Simulation summary

compound; symmetry; system; theory; result
RbNa2AuO2; Pnnm; -; r2SCAN; ΔEf -1.19 eV per atom
Ru4RhAl5; P4/mmm; -; r2SCAN; "real permittivity ε′ at 633 nm -2.7; ε2 at 633 nm 5.5"
C8H8O; P21/c; -; HSE06; computed electronic band gap 4.31 eV
K2Ce2VS6; C2/m; -; r2SCAN+rVV10; "K 3p orbital occupancy per atom 6.0; DOS-weighted average of E − E_VBM over occupied K 3p states -13.86 eV; Ce 5d orbital occupancy per atom 2.1; Ce 4f orbital occupancy per atom 1.0; DOS-weighted average of E − E_VBM over occupied Ce 4f states -1.27 eV; V 3d orbital occupancy per atom 3.6"
wolframite-type ScTaO4; P2/c; Cr on Sc's site; r2SCAN, against HSE06's band edges; "donor ionisation energy (EC − ED) 4.06 eV; acceptor level above the VBM 4.66 eV; trap depth of the deepest defect level, relative to the nearest band edge 1.74 eV; defect emission peak energy 3.21 eV; classical capture barrier 3.06 eV"
Y2InSi2; Pbam; -; r2SCAN; "interband ε2 at 0.5 eV 39; interband ε2 at 0.75 eV 37; interband ε2 at 1 eV 30; interband ε2 at 1.25 eV 29; interband ε2 at 1.5 eV 26; interband ε2 at 2 eV 24"
Cu5GaAl2; I4/mmm; -; r2SCAN; "hyperbolic window width 0.00 eV; mean imaginary part of the interband dielectric function from 800 to 2500 nm 26"
Ni2AsPO8; Imm2; -; r2SCAN; average bond length from P to its 6 closest atoms 1.740 Å